Simulation summary

hexagonal Sc2GeTe (P6_3/mmc, hexagonal)
functional: r2SCAN
unit cell volume (Z = 2): 187.9 Å³

monoclinic MoReCl7 (P2_1/c, monoclinic)
functional: r2SCAN+U+rVV10
unit cell volume (36 atoms): 877.0 Å³
volume per atom: 24.36 Å³

monoclinic AlCu7 (P2/m, monoclinic)
functional: GFN1-xTB (tight binding)
remark: doubtful: it relaxed to a cell whose proportions differ from the given one's by over 8%
unit cell volume: 117.1 Å³
number of atoms in the cell: 8

ScHfIr6B2 (P4/mmm)
functional: r2SCAN
unit cell volume (10 atoms): 140.7 Å³

monoclinic NbOBr2I (C2/m, monoclinic)
functional: r2SCAN+D3(BJ)
cell volume V (20 atoms): 559.5 Å³

hexagonal Sr2Zn3Al (P-6m2, hexagonal)
functional: AM05
volume of the unit cell (6 atoms): 146.3 Å³
volume per atom: 24.39 Å³

monoclinic Na4AlInI6 (C2/m, monoclinic)
functional: r2SCAN+SOC
cell volume: 866.1 Å³
number of formula units Z: 2

monoclinic NbWTe4 (Cm, monoclinic)
functional: r2SCAN+D3(BJ)
cell volume V: 311.7 Å³
number of atoms in the cell: 12
volume per atom: 25.97 Å³

rhombohedral CdZnTeSe (R3m, rhombohedral)
functional: SevenNet-l3i5+D3(BJ) (machine-learned potential)
unit cell volume (hexagonal axes): 341.3 Å³
number of atoms in the cell: 12

monoclinic FeNiSb4 (P2/m, monoclinic)
functional: r2SCAN
unit cell volume: 125.0 Å³
number of atoms in the cell: 6

RbLiNa2SeS (Imm2)
functional: vdW-DF2
cell volume: 674.6 Å³
number of atoms in the cell: 24

orthorhombic ordered Ta0.75Nb0.25S2 (Imm2, orthorhombic)
functional: r2SCAN+D3(BJ)
unit cell volume: 461.4 Å³
number of atoms in the cell: 24
volume per atom: 19.22 Å³

monoclinic SnSi2GeS8 (P2, monoclinic)
functional: PBEsol
unit cell volume (12 atoms): 329.3 Å³

hexagonal iron(II) telluride (P6_3/mmc, hexagonal)
functional: LDA
remark: doubtful
unit cell volume (Z = 2): 65.80 Å³

Ni2W3 (Immm)
functional: PET-OMat-S (machine-learned potential)
unit cell volume: 141.1 Å³
number of formula units Z: 2

tetragonal La2FeRhSi2 (P-4m2, tetragonal)
functional: r2SCAN
unit-cell volume: 126.2 Å³
number of formula units Z: 1

triclinic Na4Li4HfTiO8 (P-1, triclinic)
functional: PBEsol
unit cell volume: 205.0 Å³
number of formula units Z: 1
volume per atom: 11.39 Å³

Sn3GeO8 (Pmmm)
functional: rigid-ion Morse (force field)
cell volume V (12 atoms): 135.8 Å³
volume per atom: 11.32 Å³

cadmium thiogallate (CdGa2S4)
functional: PET-MAD-S 1.6+D3(BJ) (machine-learned potential)
unit-cell volume (14 atoms): 312.6 Å³

monoclinic Cd3Zn5S8 (Pm, monoclinic)
functional: Stillinger-Weber (force field)
volume of the conventional unit cell: 345.5 Å³
number of formula units Z: 1

NaGa2F7 (C2)
functional: r2SCAN
cell volume: 467.6 Å³
number of atoms in the cell: 40

FeB-type LaSi (Pnma)
functional: BEEF-vdW
unit-cell volume (8 atoms): 205.1 Å³

orthorhombic Ti4CoGa3 (Pmm2, orthorhombic)
functional: PET-OMat-S (machine-learned potential)
unit cell volume: 124.4 Å³
number of atoms in the cell: 8

monoclinic SnPbGe3Si3 (Pm, monoclinic)
functional: LDA
volume of the conventional unit cell: 197.4 Å³
number of atoms in the cell: 8
volume per atom: 24.67 Å³

PdFe4Co4Ni (P4mm)
functional: PBEsol
unit cell volume: 113.1 Å³
number of atoms in the cell: 10

Ba2CrRuO6 (P-3m1)
functional: r2SCAN
unit cell volume: 390.3 Å³
number of formula units Z: 3

TaCoNiGa (P4/nmm)
functional: PBEsol
unit-cell volume (8 atoms): 102.2 Å³
volume per atom: 12.78 Å³

trigonal TiMoCN (P3m1, trigonal)
functional: PET-MAD-S 1.6 (machine-learned potential)
cell volume (Z = 1): 39.45 Å³

cubic Mg6TiO8 (Fm-3m, cubic)
functional: r2SCAN
cell volume V (60 atoms): 595.2 Å³

orthorhombic SrLa2Te3 (Immm, orthorhombic)
functional: r2SCAN+rVV10
unit cell volume (12 atoms): 414.1 Å³

triclinic Al3InB2N6 (P1, triclinic)
functional: PBEsol
volume of the conventional unit cell (12 atoms): 112.1 Å³

hexagonal InCuSc2O4 (P-6m2, hexagonal)
functional: MACE-MPA-0 (machine-learned potential)
unit cell volume (8 atoms): 110.6 Å³